Task: estimate the DFT (PBEsol) result for Mg2CdZnS4 (R3m).
Answer: volume of the conventional unit cell (hexagonal axes, 24 atoms) 421.6 Å³

Task: estimate the DFT-LDA result for chalcopyrite CuBS2.
Answer: volume of the conventional unit cell (16 atoms) 214.5 Å³

Task: estimate the DFT-LDA result for YLiTe2 (R-3m).
Answer: volume of the conventional unit cell (hexagonal axes, 12 atoms) 321.8 Å³

Q: What does r2SCAN meta-GGA give for Li2KF3 (Immm)?
A: The volume of the conventional unit cell is 136.5 Å³ and the number of formula units Z is 2.

Q: What does r2SCAN50 give for Li2HgSiSe4 (I-4)?
A: The volume of the conventional unit cell is 379.8 Å³ and the number of atoms in the cell is 16.

Task: estimate the r2SCAN+rVV10 result for Bi7RhSb24Se48 (Cm).
Answer: volume of the conventional unit cell (160 atoms) 4530 Å³

Task: estimate the DFT (PBEsol) result for LuSbO2 (C2/m).
Answer: volume of the conventional unit cell 132.3 Å³ and number of atoms in the cell 8

Task: estimate the r2SCAN meta-GGA result for Sc4NiPdCu2 (R-3m).
Answer: volume of the conventional unit cell (hexagonal axes) 403.7 Å³, number of atoms in the cell 24 and volume per atom 16.82 Å³

Q: What does DFT (PBEsol) give for TaIrSi (F-43m)?
A: The volume of the conventional unit cell is 204.8 Å³ and the number of atoms in the cell is 12.

Task: estimate the r2SCAN+rVV10 result for Al2GaIr4NaGe (P4/nmm).
Answer: volume of the conventional unit cell (18 atoms) 278.1 Å³ and volume per atom 15.45 Å³

Q: What does r2SCAN meta-GGA give for Ga2TeS2 (I4_1md)?
A: The volume of the conventional unit cell is 522.4 Å³, the number of formula units Z is 4 and the volume per atom is 26.12 Å³.

Task: estimate the DFT (PBEsol) result for BVO4 (I-4).
Answer: volume of the conventional unit cell 181.0 Å³ and number of atoms in the cell 12